ErMoB4 (Cmmm) / GGA-PBE / unit cell volume: 251.0 Å³ / number of atoms in the cell: 24 / volume per atom: 10.46 Å³
TiPt8Zn2 (C2/m) / r²SCAN / unit cell volume (Z = 2): 328.5 Å³
PbWO3(TeO3) (Cm, monoclinic) / r²SCAN / unit cell volume (Z = 2): 261.9 Å³
LiBC (P-6m2, hexagonal) / HSE / unit cell volume: 22.90 Å³ / number of formula units Z: 1
KLi2P (potassium lithium phosphide) (R3m, rhombohedral) / DFT-LDA / unit cell volume (hexagonal axes): 268.0 Å³ / number of atoms in the cell: 12
TaNbV2Ni2 (Amm2) / r²SCAN / unit cell volume: 330.7 Å³ / number of formula units Z: 4
intermetallic CaMgInZn2 (F222, orthorhombic) / r²SCAN / unit cell volume (Z = 4): 440.7 Å³
Zn3WN4 (zinc tungsten nitride) (I-42m, tetragonal) / r²SCAN+D3(BJ)+SOC / unit cell volume (16 atoms): 192.1 Å³
Ba2SrThSe7 (barium strontium thorium selenide) (Imm2, orthorhombic) / r²SCAN+rVV10 / unit cell volume: 672.3 Å³ / number of formula units Z: 2
AgTe (silver telluride) (C2/m, monoclinic) / r²SCAN+rVV10 / unit cell volume: 203.4 Å³ / number of atoms in the cell: 8
LuTeSe2O (P4/nmm, tetragonal) / MACE-MPA-0 (machine-learned potential) / unit cell volume (Z = 2): 229.0 Å³
In2ZrC (indium zirconium carbide) (P63/mmc, hexagonal) / BEEF-vdW / unit cell volume (8 atoms): 154.1 Å³
cubic GeTe (Fm-3m, cubic) / revPBE / unit cell volume: 222.4 Å³ / number of atoms in the cell: 8
CaAlSiH (P3m1) / DFT-LDA / unit cell volume: 64.83 Å³ / number of formula units Z: 1
K7RbPd4S4Se4 (P1, triclinic) / GGA-PBEsol / unit cell volume: 503.8 Å³ / number of formula units Z: 1
H2NbBiO6 (R-3, rhombohedral) / GGA-PBE / unit cell volume (hexagonal axes, Z = 3): 298.5 Å³
AgZn2WO6 (silver zinc tungsten oxide) (P1, triclinic) / r²SCAN / unit cell volume: 122.3 Å³ / number of formula units Z: 1
Ag2CdSnTeS2Se (Cm) / HSE / unit cell volume: 443.7 Å³ / number of atoms in the cell: 16
Nd2V2O4(SeO3)4·H2O (C2/c) / r²SCAN / unit cell volume: 1441 Å³ / number of atoms in the cell: 108 / volume per atom: 13.34 Å³
Ag3SbSe3 (R3c, rhombohedral) / PET-OMat-S+D3(BJ) (machine-learned potential) / unit cell volume (hexagonal axes): 965.3 Å³ / number of atoms in the cell: 42
intermetallic ScHf2Al9 (P4/mmm, tetragonal) / r²SCAN / unit cell volume (12 atoms): 202.1 Å³
Fr6Te2SeS (P3, trigonal) / r²SCAN / unit cell volume: 504.6 Å³ / number of formula units Z: 1 / volume per atom: 50.46 Å³
Lu2Ge2O5 (P-3m1) / PET-MAD-S 1.6 (machine-learned potential) / unit cell volume (Z = 1): 143.1 Å³ / volume per atom: 15.90 Å³
intermetallic Au2InSn4 (R-3m, rhombohedral) / HSE / unit cell volume (hexagonal axes, Z = 3): 540.7 Å³
Zn9O8(OH)F (P1, triclinic) / HSE06+D3 / unit cell volume: 453.2 Å³ / number of atoms in the cell: 40
LiYCu2P2 (lithium yttrium copper phosphide) (P-3m1, trigonal) / r²SCAN / unit cell volume (6 atoms): 89.70 Å³
Ba2HfZrO6 (barium hafnium zirconium oxide) (P4/mmm, tetragonal) / r²SCAN / unit cell volume (10 atoms): 147.2 Å³
Y2Sc3In2N7 (R3m) / GGA-PBEsol / unit cell volume (hexagonal axes): 522.1 Å³ / number of formula units Z: 3
Rb2CdPbTe4 (rubidium cadmium lead telluride) (I-42m, tetragonal) / GGA-PBEsol / unit cell volume: 564.3 Å³ / number of formula units Z: 2 / volume per atom: 35.27 Å³
Zr2Ti2Ru3N7 (zirconium titanium ruthenium nitride) (R3m, rhombohedral) / HSE / unit cell volume (hexagonal axes): 426.2 Å³ / number of atoms in the cell: 42 / volume per atom: 10.15 Å³
Ta6GaSn (P-6m2) / GGA-PBE / unit cell volume (Z = 1): 147.3 Å³
CaPt2BP (I4mm, tetragonal) / DFT-LDA / unit cell volume: 143.0 Å³ / number of atoms in the cell: 10 / volume per atom: 14.30 Å³